First-principles data

We ran DFT (r2SCAN) on NiAsF (space group P2$_{1}$, #4) and found that its elastic constant C$_{46}$ is -3.9 GPa.